Calculated properties

YScO₂(O₂) (Cm, No. 8) / r²SCAN / calculated band-gap energy 4.10 eV
TiCuSi₂ (P4/nmm, No. 129) / HSE06 (remark: without LO-TO splitting) / highest optical phonon frequency at Γ 367 cm^-1
Sr₂VO₃(PO₄) (Cm, No. 8) / HSE06 / calculated direct band gap 5.06 eV / bandgap calculated with spin–orbit coupling (SOC) 4.99 eV
NO₂F(101̄) (C2/c, No. 15) / r2SCAN+rVV10 / surface energy per unit area 0.11 J/m^2
Cs₂NaSbBr₆ (Fm3̄m, No. 225) / r2SCAN+rVV10 / electron effective mass for density of states calculations 1.2 m_0 / conduction band effective density of states N_c at 300 K 3.1e+19 per cm³ / energy separation to the next conduction band 0.97 eV / m_h* 1.9 m_0 / valence band DOS mass 6.9 m_0 / VB effective density of states at 300 K 4.6e+20 per cm³
PbSi₄C₂Ge₃ (Imm2, No. 44) / PBEsol / θ_D from elastic constants 375.8 K
Ge₇PoO₁₆(111̄) (P2, No. 3) / r²SCAN / surface energy per unit area 0.46 J/m^2
Bi₁₂O₁₆(AsO₄) (I23, No. 197) / r²SCAN / bulk elastic modulus 56 GPa